M'-type DyTaO4
functional: r2SCAN shifted to the HSE06 gap
remark: 4f levels left out
direct optical absorption onset E_onset at 1 μm⁻¹: 6.12 eV
theoretical energy difference ΔE (absorption onset minus band gap): 0.44 eV
direct optical absorption onset E_onset at 10 μm⁻¹: 6.35 eV
direct absorption coefficient at 589 nm: 0.00 per μm
maximum theoretical PV efficiency for a 0.5-micrometer-thick absorber (direct absorption only): 0.0 %

K3FeCl5 in #97
functional: r2SCAN+U+rVV10 shifted to the HSE06 gap
direct optical absorption onset E_onset at 1 μm⁻¹: 3.93 eV
theoretical energy difference ΔE (absorption onset minus band gap): 0.25 eV
direct optical absorption onset E_onset at 10 μm⁻¹: 5.85 eV
direct absorption coefficient at 589 nm: 0.00 per μm
maximum theoretical PV efficiency for a 0.5-micrometer-thick absorber (direct absorption only): 0.1 %

MgCdS2 in #31
functional: r2SCAN shifted to the HSE06 gap
direct optical absorption onset E_onset at 1 μm⁻¹: 2.95 eV
theoretical energy difference ΔE (absorption onset minus band gap): 0.19 eV
direct optical absorption onset E_onset at 10 μm⁻¹: 3.91 eV
direct absorption coefficient at 589 nm: 0.00 per μm
maximum theoretical PV efficiency for a 0.5-micrometer-thick absorber (direct absorption only): 5.0 %

BaPd(SeO3)2 in #15
functional: r2SCAN shifted to the HSE06 gap
direct optical absorption onset E_onset at 1 μm⁻¹: 3.86 eV
theoretical energy difference ΔE (absorption onset minus band gap): 0.45 eV
direct optical absorption onset E_onset at 10 μm⁻¹: 5.48 eV
direct absorption coefficient at 589 nm: 0.00 per μm
maximum theoretical PV efficiency for a 0.5-micrometer-thick absorber (direct absorption only): 0.2 %

CdSiN2 in #122
functional: r2SCAN shifted to the HSE06 gap
direct optical absorption onset E_onset at 1 μm⁻¹: 3.67 eV
theoretical energy difference ΔE (absorption onset minus band gap): 0.66 eV
direct optical absorption onset E_onset at 10 μm⁻¹: 4.54 eV
direct absorption coefficient at 589 nm: 0.00 per μm
maximum theoretical PV efficiency for a 0.5-micrometer-thick absorber (direct absorption only): 0.5 %

Sr2YGaS5 in #36
functional: r2SCAN shifted to the HSE06 gap
direct optical absorption onset E_onset at 1 μm⁻¹: 2.99 eV
theoretical energy difference ΔE (absorption onset minus band gap): 0.14 eV
direct optical absorption onset E_onset at 10 μm⁻¹: 4.28 eV
direct absorption coefficient at 589 nm: 0.00 per μm
maximum theoretical PV efficiency for a 0.5-micrometer-thick absorber (direct absorption only): 4.6 %

CuSeO3 in #2
functional: r2SCAN shifted to the HSE06 gap
direct optical absorption onset E_onset at 1 μm⁻¹: 3.17 eV
theoretical energy difference ΔE (absorption onset minus band gap): 0.03 eV
direct optical absorption onset E_onset at 10 μm⁻¹: 3.68 eV
direct absorption coefficient at 589 nm: 0.00 per μm
maximum theoretical PV efficiency for a 0.5-micrometer-thick absorber (direct absorption only): 2.9 %

Ba3GeS5 in #62
functional: r2SCAN+rVV10 shifted to the HSE06 gap
direct optical absorption onset E_onset at 1 μm⁻¹: 3.34 eV
theoretical energy difference ΔE (absorption onset minus band gap): 0.17 eV
direct optical absorption onset E_onset at 10 μm⁻¹: 4.41 eV
direct absorption coefficient at 589 nm: 0.00 per μm
maximum theoretical PV efficiency for a 0.5-micrometer-thick absorber (direct absorption only): 1.9 %

CaNi2F6 in #162
functional: r2SCAN+U shifted to the HSE06 gap
direct optical absorption onset E_onset at 1 μm⁻¹: 6.47 eV
theoretical energy difference ΔE (absorption onset minus band gap): 0.09 eV
direct optical absorption onset E_onset at 10 μm⁻¹: 8.24 eV
direct absorption coefficient at 589 nm: 0.00 per μm
maximum theoretical PV efficiency for a 0.5-micrometer-thick absorber (direct absorption only): 0.0 %

Sr3ScRhO6 in #167
functional: r2SCAN shifted to the HSE06 gap
direct optical absorption onset E_onset at 1 μm⁻¹: 4.39 eV
theoretical energy difference ΔE (absorption onset minus band gap): 0.18 eV
direct optical absorption onset E_onset at 10 μm⁻¹: 4.53 eV
direct absorption coefficient at 589 nm: 0.00 per μm
maximum theoretical PV efficiency for a 0.5-micrometer-thick absorber (direct absorption only): 0.0 %

C6H9IS3 in #2
functional: r2SCAN+rVV10 shifted to the HSE06 gap
direct optical absorption onset E_onset at 1 μm⁻¹: 3.78 eV
theoretical energy difference ΔE (absorption onset minus band gap): 0.07 eV
direct optical absorption onset E_onset at 10 μm⁻¹: 4.05 eV
direct absorption coefficient at 589 nm: 0.00 per μm
maximum theoretical PV efficiency for a 0.5-micrometer-thick absorber (direct absorption only): 0.3 %

NaTlTeF6 in #163
functional: r2SCAN shifted to the HSE06 gap
direct optical absorption onset E_onset at 1 μm⁻¹: 4.80 eV
theoretical energy difference ΔE (absorption onset minus band gap): 0.03 eV
direct optical absorption onset E_onset at 10 μm⁻¹: 5.17 eV
direct absorption coefficient at 589 nm: 0.00 per μm
maximum theoretical PV efficiency for a 0.5-micrometer-thick absorber (direct absorption only): 0.0 %

Zr4ON3F5 in P21/c
functional: r2SCAN shifted to the HSE06 gap
direct optical absorption onset E_onset at 1 μm⁻¹: 3.77 eV
theoretical energy difference ΔE (absorption onset minus band gap): 0.15 eV
direct optical absorption onset E_onset at 10 μm⁻¹: 4.42 eV
direct absorption coefficient at 589 nm: 0.00 per μm
maximum theoretical PV efficiency for a 0.5-micrometer-thick absorber (direct absorption only): 0.3 %

Na2BaPa2O7 in #139
functional: r2SCAN shifted to the HSE06 gap+SOC
direct optical absorption onset E_onset at 1 μm⁻¹: 5.12 eV
theoretical energy difference ΔE (absorption onset minus band gap): 0.55 eV
direct optical absorption onset E_onset at 10 μm⁻¹: 5.80 eV
direct absorption coefficient at 589 nm: 0.00 per μm
maximum theoretical PV efficiency for a 0.5-micrometer-thick absorber (direct absorption only): 0.0 %

Ca2(CN2)F2 in #164
functional: r2SCAN shifted to the HSE06 gap
direct optical absorption onset E_onset at 1 μm⁻¹: 6.51 eV
theoretical energy difference ΔE (absorption onset minus band gap): 1.11 eV
direct optical absorption onset E_onset at 10 μm⁻¹: 6.77 eV
direct absorption coefficient at 589 nm: 0.00 per μm
maximum theoretical PV efficiency for a 0.5-micrometer-thick absorber (direct absorption only): 0.0 %

Cs6HgCl8 in R-3
functional: r2SCAN+rVV10 shifted to the HSE06 gap
direct optical absorption onset E_onset at 1 μm⁻¹: 4.58 eV
theoretical energy difference ΔE (absorption onset minus band gap): 0.19 eV
direct optical absorption onset E_onset at 10 μm⁻¹: 4.67 eV
direct absorption coefficient at 589 nm: 0.00 per μm
maximum theoretical PV efficiency for a 0.5-micrometer-thick absorber (direct absorption only): 0.0 %

BiMgO(AsO4) in #2
functional: r2SCAN shifted to the HSE06 gap
direct optical absorption onset E_onset at 1 μm⁻¹: 5.13 eV
theoretical energy difference ΔE (absorption onset minus band gap): 0.28 eV
direct optical absorption onset E_onset at 10 μm⁻¹: 5.50 eV
direct absorption coefficient at 589 nm: 0.00 per μm
maximum theoretical PV efficiency for a 0.5-micrometer-thick absorber (direct absorption only): 0.0 %

Ca2Sb2O6(O2) in P-1
functional: r2SCAN shifted to the HSE06 gap
direct optical absorption onset E_onset at 1 μm⁻¹: 4.77 eV
theoretical energy difference ΔE (absorption onset minus band gap): 0.23 eV
direct optical absorption onset E_onset at 10 μm⁻¹: 5.85 eV
direct absorption coefficient at 589 nm: 0.00 per μm
maximum theoretical PV efficiency for a 0.5-micrometer-thick absorber (direct absorption only): 0.0 %

KYHgS3 in #63
functional: r2SCAN+rVV10 shifted to the HSE06 gap
direct optical absorption onset E_onset at 1 μm⁻¹: 2.96 eV
theoretical energy difference ΔE (absorption onset minus band gap): 0.07 eV
direct optical absorption onset E_onset at 10 μm⁻¹: 3.87 eV
direct absorption coefficient at 589 nm: 0.00 per μm
maximum theoretical PV efficiency for a 0.5-micrometer-thick absorber (direct absorption only): 5.0 %

Mg3Si4O10(OH)2 in #2
functional: r2SCAN+rVV10 shifted to the HSE06 gap
direct optical absorption onset E_onset at 1 μm⁻¹: 7.34 eV
theoretical energy difference ΔE (absorption onset minus band gap): 0.04 eV
direct optical absorption onset E_onset at 10 μm⁻¹: 8.88 eV
direct absorption coefficient at 589 nm: 0.00 per μm
maximum theoretical PV efficiency for a 0.5-micrometer-thick absorber (direct absorption only): 0.0 %

C13H7F4N in #7
functional: r2SCAN+rVV10 shifted to the HSE06 gap
direct optical absorption onset E_onset at 1 μm⁻¹: 3.15 eV
theoretical energy difference ΔE (absorption onset minus band gap): 0.06 eV
direct optical absorption onset E_onset at 10 μm⁻¹: 3.17 eV
direct absorption coefficient at 589 nm: 0.00 per μm
maximum theoretical PV efficiency for a 0.5-micrometer-thick absorber (direct absorption only): 3.1 %

KBa2PuO6 in #14
functional: r2SCAN shifted to the HSE06 gap
direct optical absorption onset E_onset at 1 μm⁻¹: 3.52 eV
theoretical energy difference ΔE (absorption onset minus band gap): 0.04 eV
direct optical absorption onset E_onset at 10 μm⁻¹: 3.62 eV
direct absorption coefficient at 589 nm: 0.00 per μm
maximum theoretical PV efficiency for a 0.5-micrometer-thick absorber (direct absorption only): 1.2 %

Pr2SiO4Te in Pbcm
functional: r2SCAN shifted to the HSE06 gap
remark: 4f levels left out
direct optical absorption onset E_onset at 1 μm⁻¹: 3.08 eV
theoretical energy difference ΔE (absorption onset minus band gap): 0.20 eV
direct optical absorption onset E_onset at 10 μm⁻¹: 3.38 eV
direct absorption coefficient at 589 nm: 0.00 per μm
maximum theoretical PV efficiency for a 0.5-micrometer-thick absorber (direct absorption only): 3.6 %

AlI2Cl in Cm
functional: r2SCAN+rVV10 shifted to the HSE06 gap
direct optical absorption onset E_onset at 1 μm⁻¹: 4.25 eV
theoretical energy difference ΔE (absorption onset minus band gap): 0.83 eV
direct optical absorption onset E_onset at 10 μm⁻¹: 5.00 eV
direct absorption coefficient at 589 nm: 0.00 per μm
maximum theoretical PV efficiency for a 0.5-micrometer-thick absorber (direct absorption only): 0.5 %